DFT results

With r2SCAN+rVV10 shifted to the HSE06 gap, we obtain for CsNaPb₂Cl₆ [R3, no. 146] a static index of refraction (electronic only) of 1.89, an ε∞ of 3.55, a refractive index n (λ = 589 nm) of 1.95, a long-wavelength birefringence of 0.004, a birefringence at 589 nm of 0.008 and an Abbe number of 18.
Calculations on CaBeNH [P3m1, no. 156] with r2SCAN+SOC yield a theoretical Eg (direct) of 2.929 eV.
Calculations on CaY₂Mg₂ [Cmcm, no. 63] with r2SCAN meta-GGA yield a formation energy from the elements of -0.05 eV atom⁻¹.
Calculations on amorphous HfO₂ with a crystalline TaZr overlayer, with 4.5 interfacial O atoms per nm² with r2SCAN with HSE06 band edges (remark: a learned potential made the glass; doubtful) yield a hole barrier height of 4.331 eV.